## Os5Pt (space group Cmmm)
r2SCAN, harmonic, at constant volume results
harmonic heat capacity CV at 298 K (r2SCAN): 143.4 J/(mol K)

## monoclinic TiTa₅C₆ (space group C2/m, #12)
r2SCAN+DMFT at 600 K with a fixed double counting results
magnetic-ion share of the DMFT DOS at the gap edge where that share is smaller (0 if gapless or if a wide band sets the gap): 0.00 %
electronic heat capacity coefficient by DMFT: 9.0 mJ/(mol K²)

## tetragonal Rh₃Pt (space group I4/mmm, #139)
PBEsol+DMFT results
Sommerfeld coefficient: 15.352 mJ/(mol K²)

## PdTiO4 (space group Cmmm)
r2SCAN meta-GGA results
energy above the convex hull: 26 meV per atom
crystal binding energy relative to isolated atoms: 5.22 eV/atom
D(EF): 0.019 per eV per atom
Sommerfeld parameter γ from the bare DOS at EF: 0.24 mJ/(mol K²)
mass density: 5.74 g cm⁻³

## tetragonal YPd₂Ga₂ (space group P4/nmm, #129)
r2SCAN meta-GGA results
energy above the convex hull: 19 meV per atom
crystal binding energy relative to isolated atoms: 4.44 eV/atom
D(EF): 0.62 per eV per atom
Sommerfeld parameter γ from the bare DOS at EF: 7.30 mJ/(mol K²)
mass density: 7.99 g cm⁻³

## tetragonal Ni₅GaAs (space group P4/mmm, #123)
PBEsol+DMFT results
Sommerfeld coefficient: 3.528 mJ/(mol K²)

## TiAu3Zn2 (space group P4/mmm), (110) surface, 4.3 Å film
PBEsol+DMFT results
Sommerfeld coefficient: 26.058 mJ/(mol K²)

## amorphous As40Ge20Te40
r2SCAN+rVV10 results
remark: a learned potential made the glass
S_vib at room temperature: 5.18 k_B per atom
zero-point energy (ZPE): 24.0 meV per atom

## ZrWCoSi2 (space group I-4m2), -3% biaxial strain in the (110) plane
PBEsol+DMFT results
Sommerfeld coefficient: 19.380 mJ/(mol K²)

## monoclinic BaZn₂(AsO₄)₂ (space group P2₁/c, #14)
r2SCAN, harmonic results
r2SCAN first phonon gap ω_top/ω_bottom (no gap = 1): 1.04
zero-point energy (r2SCAN): 68.0 meV per atom
r2SCAN vibrational entropy at 298 K: 302 J/(mol K)

## amorphous SiAlON (19.6 at.% Si, 17.4 at.% Al, 58.6 at.% O and 4.4 at.% N)
r2SCAN+rVV10 results
remark: a learned potential made the glass
S_vib at room temperature: 1.62 k_B per atom
zero-point energy (ZPE): 99.1 meV per atom

## tetragonal SrRhPdP₂ (space group I4̄m2, #119)
r2SCAN meta-GGA results
energy above the convex hull: 119 meV per atom
crystal binding energy relative to isolated atoms: 4.52 eV/atom
D(EF): 0.61 per eV per atom
Sommerfeld parameter γ from the bare DOS at EF: 7.25 mJ/(mol K²)
mass density: 7.00 g cm⁻³

## rhombohedral Ti₄Ir₂Co(0001) (space group R3̄m, #166), 13.8 Å thick layer
PBEsol+DMFT results
Sommerfeld coefficient: 25.956 mJ/(mol K²)

## Cu₇In₃(s)
r2SCAN meta-GGA results
excess volume relative to the pure elements: -9.40 %
heat of formation (ΔH_form): -36.6 kJ/mol
energy with respect to the most stable combination of other phases: -15 kJ/mol
Young's modulus: 124 GPa
modulus of hydrostatic compression: 118 GPa
shear modulus (μ): 47 GPa

## cubic TlRaO₃ (space group Pm3̄m, #221)
r2SCAN, quasi-harmonic to first order, at constant pressure, with the electrons' part, if any results
Cp(300 K) from r2SCAN: 119.0 J/(mol K)

## cubic TaRuNi₄ (space group F4̄3m, #216)
PBEsol+DMFT results
Sommerfeld coefficient: 53.454 mJ/(mol K²)